Simulation summary

ordered ZnSn0.5Si0.5N2 (space group Pc, monoclinic), Al-on-Si substitution by the study of a defect in HSE06 (with r2SCAN+rVV10's lattice and size correction) -> E_C − E_D (HSE06) 2.80 eV, HSE06 defect acceptor level above the VBM 0.42 eV, HSE06-calculated depth ΔE of the deepest defect level from the closer of E_c and E_v 0.42 eV
strontium thioaluminate (SrAl2S4) (space group Fddd, orthorhombic), Y-on-Sr substitution by the study of a defect in HSE06 (with r2SCAN's lattice and size correction) -> E_C − E_D (HSE06) 1.04 eV, HSE06 defect acceptor level above the VBM 4.64 eV, HSE06-calculated depth ΔE of the deepest defect level from the closer of E_c and E_v 1.04 eV
AlGaZnGeN4 (space group P21, monoclinic), Cu-on-Al substitution by the study of a defect in HSE06 (with r2SCAN's lattice and size correction) -> E_C − E_D (HSE06) 3.38 eV, HSE06 defect acceptor level above the VBM 0.91 eV, HSE06-calculated depth ΔE of the deepest defect level from the closer of E_c and E_v 0.91 eV